First-principles data

[PET-OMat-S (machine-learned potential)] chalcopyrite ZnSiN2: V/N = 10.5 Å³ per atom
[LDA] CrCo8 (space group I4/mmm) (remark: doubtful: it includes the strain energy of another functional's geometry): E_f = 0.03 eV per atom
[r²SCAN] LaAg3Au (space group P21/m) (remark: metallic, and in good metals electrons carry most of the heat): Pugh's ratio B/G = 4.99, speed of sound (longitudinal) = 3.23 km s⁻¹, transverse sound velocity = 1.28 km s⁻¹, Debye-averaged speed of sound = 1.45 km s⁻¹, Debye temperature = 156 K, minimum lattice thermal conductivity κ_min = 0.42 W/mK
[r²SCAN] V3Rh7 (space group C2/m): 3d orbital population per V atom (occupied states) = 3.7, occupied V 3d band center relative to the Fermi level = -2.41 eV, 4d orbital population per Rh atom (occupied states) = 8.2, occupied Rh 4d band center relative to the Fermi level = -3.25 eV
[r2SCAN+rVV10 shifted to the HSE06 gap] NiSiSe3 (space group C2/m): long-wavelength index of refraction = 2.67, electronic part of the relative permittivity (εel) = 7.15, index of refraction at 589 nm = 2.92, optical anisotropy Δn in the long-wavelength limit = 0.402, birefringence at 589 nm = 0.483, E_onset (direct absorption, α = 1/μm) = 2.50 eV
[HSE] Au2(SeO3)2(SeO4) (space group Cmc2_1), interstitial Cu (remark: further charges may be stable): (2+/+) level relative to the valence band maximum = 1.19 eV, (2+/+) level's depth below the conduction band minimum = 1.48 eV
[GGA-PBEsol] NaInMoF6 (space group P312): E_f = -2.32 eV per atom
[r²SCAN] Y2AuZn7 (space group P-4m2): distance between nearest zinc atoms = 2.39 Å, minimum gold–zinc bond distance d_min = 2.56 Å, minimum yttrium–zinc bond distance d_min = 3.15 Å